Simulation summary

DFT-PBE gives Zr4N4SO (space group Cm) a volume of the unit cell of 343.0 Å³ and a number of formula units Z of 2.
DFT-PBEsol predicts that CaCdZn2O4 (space group Amm2) has a unit cell volume (16 atoms) of 235.3 Å³ and a volume per atom of 14.70 Å³.